First-principles data

orthorhombic PdAg5 in Cmmm by r2SCAN -> energy of formation -0.1 eV per atom
tetragonal PbTeO3 in P4_1 by r2SCAN -> computed non-polar reference's band gap 1.07 eV
Li4CaN2 in I41/amd by r2SCAN -> mean electron mass 0.33 electron masses
Ca2SiB2O7 in P-421m, Al on Si's site, in the growth that favours it most by r2SCAN with HSE06 band edges (remark: further charges may be stable) -> formation energy with Fermi level in mid gap -0.86 eV
tetragonal Sc3ZrTiN5(112) surface in I4mm by PBEsol -> surface energy 1.7 J/m²
β-Zn2(SeO3)Cl2 by r2SCAN+rVV10 -> electrons per atom (filled shells, O 2p) 5.0, band centre from the valence band top (filled shells, O 2p) -3.10 eV
InGaZnO4 in R3m by GAM -> volume 12 Å³ per atom
Mo3Rh4Co in Cmm2 by PET-OMat-S (machine-learned potential) -> energy of formation 0.0 eV per atom